First-principles data

[r²SCAN+rVV10] Ce(001) on TaB(111) (CrB structure): work of separation = 3.28 J/m², work of adhesion (at most twice the metal's surface energy) = 2.92 J/m², contact angle = 0 degrees, spacing = 2.26 Å